When WMo3Se2S6 (P3m1) is calculated with r2SCAN+rVV10, the bulk modulus B is 57 GPa.
We ran r²SCAN on Ru$_3$W (P6$_3$/mmc, #194) and found that its bulk modulus B is 335 GPa.
We ran r²SCAN on NaInSb3As (Pnma) and found that its bulk modulus B is 26 GPa.
We ran r²SCAN on CoFe$_4$IrSi$_2$ (P$\bar{4}$m2, #115) and found that its bulk modulus B is 227 GPa.